Calculated properties

At the r2SCAN level, alpha-Gd2S3 (calculated at 600 K) shows a force from third-order IFCs as % of that from second-order IFCs at classical thermal displacements of 22, a four-phonon scattering as a percentage of all scattering of heat-carrying phonons of 11 and a coherence contribution to lattice thermal conductivity in percent of 20.

According to r2SCAN, rock-salt AlN (calculated at 600 K) has a force from third-order IFCs as % of that from second-order IFCs at classical thermal displacements of 14, a four-phonon scattering as a percentage of all scattering of heat-carrying phonons of 12 and a coherence contribution to lattice thermal conductivity in percent of 2.

According to r²SCAN+rVV10, Na8UO6 (R-3) (at 600 K) has a force from third-order IFCs as % of that from second-order IFCs at classical thermal displacements of 27, a four-phonon scattering as a percentage of all scattering of heat-carrying phonons of 10 and a coherence contribution to lattice thermal conductivity in percent of 14.

According to r²SCAN+rVV10, the aluminum selenide AlSe (C2/m, No. 12) (calculated at 600 K) has a force from third-order IFCs as % of that from second-order IFCs at classical thermal displacements of 24, a four-phonon scattering as a percentage of all scattering of heat-carrying phonons of 14 and a coherence contribution to lattice thermal conductivity in percent of 4.

According to r²SCAN+U, the nickel aluminum chromium oxide NiAlCrO4 (P4_122, No. 91) (calculated at 300 K) has a force from third-order IFCs as % of that from second-order IFCs at classical thermal displacements of 14, a four-phonon scattering as a percentage of all scattering of heat-carrying phonons of 2 and a coherence contribution to lattice thermal conductivity in percent of 1.

At the r2SCAN level, scheelite-type SrCrO4 (calculated at 600 K) shows a force from third-order IFCs as % of that from second-order IFCs at classical thermal displacements of 20, a four-phonon scattering as a percentage of all scattering of heat-carrying phonons of 23 and a coherence contribution to lattice thermal conductivity in percent of 30.

At the r2SCAN level, monazite-type YPO4 (calculated at 600 K) shows a force from third-order IFCs as % of that from second-order IFCs at classical thermal displacements of 18, a four-phonon scattering as a percentage of all scattering of heat-carrying phonons of 18 and a coherence contribution to lattice thermal conductivity in percent of 29.

According to r2SCAN, t-Fe3B (I-4, No. 82) (calculated at 600 K) has a force from third-order IFCs as % of that from second-order IFCs at classical thermal displacements of 20, a four-phonon scattering as a percentage of all scattering of heat-carrying phonons of 8 and a coherence contribution to lattice thermal conductivity in percent of 10.

At the r²SCAN+U level, CaNi2TeO6 (R3) (at 600 K) shows a force from third-order IFCs as % of that from second-order IFCs at classical thermal displacements of 20, a four-phonon scattering as a percentage of all scattering of heat-carrying phonons of 6 and a coherence contribution to lattice thermal conductivity in percent of 12.

According to r²SCAN+rVV10, the calcium indium arsenide CaIn2As2 (R-3m, No. 166) (calculated at 300 K) has a force from third-order IFCs as % of that from second-order IFCs at classical thermal displacements of 21, a four-phonon scattering as a percentage of all scattering of heat-carrying phonons of 7 and a coherence contribution to lattice thermal conductivity in percent of 2.

According to r2SCAN, CrB-type YGe (calculated at 300 K) has a force from third-order IFCs as % of that from second-order IFCs at classical thermal displacements of 15, a four-phonon scattering as a percentage of all scattering of heat-carrying phonons of 17 and a coherence contribution to lattice thermal conductivity in percent of 1.

According to r2SCAN, the magnesium ruthenium hydride Mg2RuH4 (Cmcm, No. 63) (calculated at 300 K) has a force from third-order IFCs as % of that from second-order IFCs at classical thermal displacements of 18, a four-phonon scattering as a percentage of all scattering of heat-carrying phonons of 11 and a coherence contribution to lattice thermal conductivity in percent of 4.